Computed values

formula; space group; system; functional; remark; result
trigonal MoGe2C3; P3m1; in the unit cell of MoSi2C3; PBEsol+DMFT; -; "largest lasting moment of a d shell in the paramagnet 0.131 μB; largest instantaneous moment of a d shell 1.739 μB; mass enhancement of the quasiparticles 1.117"
orthorhombic VCu3Se2Te2; Cmm2; -; PBEsol+DMFT; -; "largest lasting moment of a d shell in the paramagnet 0.046 μB; largest instantaneous moment of a d shell 1.828 μB"
hexagonal NiMn4C2As; P-6m2; -; PBEsol+DMFT; -; "largest lasting moment of a d shell in the paramagnet 2.409 μB; largest instantaneous moment of a d shell 2.878 μB"
tetragonal intermetallic Ti2FeCo; P4/mmm; -; PBEsol+DMFT; -; "largest lasting moment of a d shell in the paramagnet 0.353 μB; largest instantaneous moment of a d shell 1.673 μB; mass enhancement of the quasiparticles 1.471"
tetragonal intermetallic WMo2Cr; P4/mmm; -; PBEsol+DMFT; -; "largest lasting moment of a d shell in the paramagnet 0.185 μB; largest instantaneous moment of a d shell 1.943 μB; mass enhancement of the quasiparticles 1.151"
rhombohedral intermetallic MnRu2Sn; R-3m; -; PBEsol+DMFT; -; "largest lasting moment of a d shell in the paramagnet 3.398 μB; largest instantaneous moment of a d shell 3.602 μB"
orthorhombic RuB2; -; -; PBEsol+DMFT; -; "largest lasting moment of a d shell in the paramagnet 0.000 μB; largest instantaneous moment of a d shell 1.503 μB; mass enhancement of the quasiparticles 1.074"
orthorhombic TaFeB (tantalum iron boride); Cmcm; at 8 GPa; PBEsol+DMFT; -; "largest lasting moment of a d shell in the paramagnet 1.563 μB; largest instantaneous moment of a d shell 2.196 μB"
MnAlIn; Imma; -; PBEsol+DMFT; not the ground state; "largest lasting moment of a d shell in the paramagnet 2.290 μB; largest instantaneous moment of a d shell 2.838 μB"
tetragonal intermetallic Ti4Fe5Ga; P4/mmm; -; PBEsol+DMFT; -; "largest lasting moment of a d shell in the paramagnet 0.247 μB; largest instantaneous moment of a d shell 1.711 μB; mass enhancement of the quasiparticles 1.313"
MnGa4; Im-3m; -; PBEsol+DMFT; -; "largest lasting moment of a d shell in the paramagnet 0.660 μB; largest instantaneous moment of a d shell 1.986 μB"
tetragonal Ti2Ge (titanium germanide); I4/mcm; (101) facet, d_slab = 3.9 Å; PBEsol+DMFT; -; "largest lasting moment of a d shell in the paramagnet 0.427 μB; largest instantaneous moment of a d shell 1.705 μB; mass enhancement of the quasiparticles 1.345"
ReFe2Si3; Cmmm; -; PBEsol+DMFT; -; "largest lasting moment of a d shell in the paramagnet 1.089 μB; largest instantaneous moment of a d shell 1.928 μB; mass enhancement of the quasiparticles 2.471"
AlB2-type CrB2; P6/mmm; aluminum substituting for chromium, x_Al = 12.5%; PBEsol+DMFT; -; "largest lasting moment of a d shell in the paramagnet 1.185 μB; largest instantaneous moment of a d shell 2.198 μB"
tetragonal V4CrS4 (vanadium chromium sulfide); I4/m; -; PBEsol+DMFT; -; "largest lasting moment of a d shell in the paramagnet 0.356 μB; largest instantaneous moment of a d shell 1.883 μB; mass enhancement of the quasiparticles 1.331"
tetragonal intermetallic MnNi3Pt; I4mm; in the unit cell of MnNi3Co; PBEsol+DMFT; -; "largest lasting moment of a d shell in the paramagnet 3.003 μB; largest instantaneous moment of a d shell 3.288 μB"
cubic intermetallic Fe3Cu; Pm-3m; -; PBEsol+DMFT; -; "largest lasting moment of a d shell in the paramagnet 1.685 μB; largest instantaneous moment of a d shell 2.305 μB"
Heusler AlCo2Ta; -; -; PBEsol+DMFT; -; "largest lasting moment of a d shell in the paramagnet 0.492 μB; largest instantaneous moment of a d shell 1.457 μB; mass enhancement of the quasiparticles 1.889"
orthorhombic intermetallic CoPtAgCu; Pmm2; -; PBEsol+DMFT; -; "largest lasting moment of a d shell in the paramagnet 1.561 μB; largest instantaneous moment of a d shell 1.851 μB; mass enhancement of the quasiparticles 4.756"
tetragonal intermetallic MgPd5Cd2; I4/mmm; -; PBEsol+DMFT; -; "largest lasting moment of a d shell in the paramagnet 0.011 μB; largest instantaneous moment of a d shell 0.516 μB; mass enhancement of the quasiparticles 1.004"
tetragonal intermetallic IrRh2Zn; I4/mmm; -; PBEsol+DMFT; -; "largest lasting moment of a d shell in the paramagnet 0.067 μB; largest instantaneous moment of a d shell 1.234 μB; mass enhancement of the quasiparticles 1.106"
CrPt6Ga; P4/mmm; -; PBEsol+DMFT; -; "largest lasting moment of a d shell in the paramagnet 3.503 μB; largest instantaneous moment of a d shell 3.754 μB"
orthorhombic PdF4 (palladium fluoride); Fdd2; -; PBEsol+DMFT; -; "largest lasting moment of a d shell in the paramagnet 0.036 μB; largest instantaneous moment of a d shell 1.039 μB"
CuAu-type PtNi; -; -; PBEsol+DMFT; -; "largest lasting moment of a d shell in the paramagnet 0.313 μB; largest instantaneous moment of a d shell 1.064 μB; mass enhancement of the quasiparticles 1.605"
G-phase Al12Mn; -; -; PBEsol+DMFT; -; "largest lasting moment of a d shell in the paramagnet 0.209 μB; largest instantaneous moment of a d shell 1.947 μB; mass enhancement of the quasiparticles 1.086"
cubic intermetallic Pt7Ni; Fm-3m; (001) in-plane biaxial strain of +2%, no out-of-plane cell relaxation; PBEsol+DMFT; -; "largest lasting moment of a d shell in the paramagnet 0.838 μB; largest instantaneous moment of a d shell 1.060 μB"
MnHgC4N4S4; I-4; As substituting for S, 1 in 8; PBEsol+DMFT; -; "largest lasting moment of a d shell in the paramagnet 4.703 μB; largest instantaneous moment of a d shell 4.736 μB"
Sr2ScRuO6; Fm-3m; on the lattice of Ba2ScRuO6; PBEsol+DMFT; -; "largest lasting moment of a d shell in the paramagnet 2.351 μB; largest instantaneous moment of a d shell 2.667 μB"
tetragonal Ta2PdSb3 (tantalum palladium antimonide); P-4m2; -; PBEsol+DMFT; -; "largest lasting moment of a d shell in the paramagnet 0.020 μB; largest instantaneous moment of a d shell 0.767 μB; mass enhancement of the quasiparticles 1.006"
orthorhombic intermetallic MnFe4Ni3; Pmm2; -; PBEsol+DMFT; -; "largest lasting moment of a d shell in the paramagnet 2.085 μB; largest instantaneous moment of a d shell 2.499 μB"
trigonal SnZrMoSe6 (tin zirconium molybdenum selenide); P3m1; -; PBEsol+DMFT; -; "largest lasting moment of a d shell in the paramagnet 0.650 μB; largest instantaneous moment of a d shell 2.002 μB; mass enhancement of the quasiparticles 1.512"
tetragonal CaFeC (calcium iron carbide); P4/nmm; -; PBEsol+DMFT; -; "largest lasting moment of a d shell in the paramagnet 0.140 μB; largest instantaneous moment of a d shell 1.682 μB; mass enhancement of the quasiparticles 1.181"